Calculated properties

With r²SCAN, we obtain for Cs2SeI4 (space group I4/mmm) (wavelength: 633, thickness: 10) a CIELAB red–green component of 35, a CIE 1976 colour parameter b* of 5, a CIE 1976 a,b chroma of 35, a solar absorptance αs (flat surface) of 55 %, a luminous transmittance in daylight (10 nm film) of 96 % and a spectral width of the hyperbolic region of 1.66 eV. With PBEsol, we obtain for CsNb9S18 (space group P-6m2) (wavelength: 555, thickness: 200) a CIELAB red–green component of -1, a CIE 1976 colour parameter b* of -12, a CIE 1976 a,b chroma of 12, a solar absorptance αs (flat surface) of 73 %, a luminous transmittance in daylight (200 nm film) of 32 % and a spectral width of the hyperbolic region of 0.66 eV. Calculations on Na2Ca5O5 (space group I4/mmm) (wavelength: 633, thickness: 10) with r²SCAN yield a CIELAB red–green component of 16, a CIE 1976 colour parameter b* of -37, a CIE 1976 a,b chroma of 41, a solar absorptance αs (flat surface) of 55 %, a luminous transmittance in daylight (10 nm film) of 83 % and a spectral width of the hyperbolic region of 1.33 eV. With PBEsol, we obtain for MgCuGe (space group P4/nmm) (wavelength: 300, thickness: 10) a CIELAB red–green component of 6, a CIE 1976 colour parameter b* of -19, a CIE 1976 a,b chroma of 20, a solar absorptance αs (flat surface) of 40 %, a luminous transmittance in daylight (10 nm film) of 38 % and a spectral width of the hyperbolic region of 0.00 eV. Calculations on Li2PtH2 (space group Immm) (wavelength: 633, thickness: 10) with r²SCAN yield a CIELAB red–green component of -2, a CIE 1976 colour parameter b* of 5, a CIE 1976 a,b chroma of 5, a solar absorptance αs (flat surface) of 40 %, a luminous transmittance in daylight (10 nm film) of 77 % and a spectral width of the hyperbolic region of 2.70 eV. Calculations on AgOsO3 (space group Fd-3m) (wavelength: 555, thickness: 200) with PBEsol yield a CIELAB red–green component of -9, a CIE 1976 colour parameter b* of 4, a CIE 1976 a,b chroma of 10, a solar absorptance αs (flat surface) of 45 %, a luminous transmittance in daylight (200 nm film) of 0.0 % and a spectral width of the hyperbolic region of 0.00 eV. Calculations on NaCaCu2Sb4 (space group P4mm) (wavelength: 633, thickness: 10) with PBEsol yield a CIELAB red–green component of 1, a CIE 1976 colour parameter b* of 32, a CIE 1976 a,b chroma of 32, a solar absorptance αs (flat surface) of 31 %, a luminous transmittance in daylight (10 nm film) of 55 % and a spectral width of the hyperbolic region of 0.00 eV. With r²SCAN, we obtain for Li2Mg5Hf10N16 (space group R-3m) (wavelength: 633, thickness: 10) a CIELAB red–green component of 0.00, a CIE 1976 colour parameter b* of 25, a CIE 1976 a,b chroma of 25, a solar absorptance αs (flat surface) of 58 %, a luminous transmittance in daylight (10 nm film) of 81 % and a spectral width of the hyperbolic region of 0.81 eV.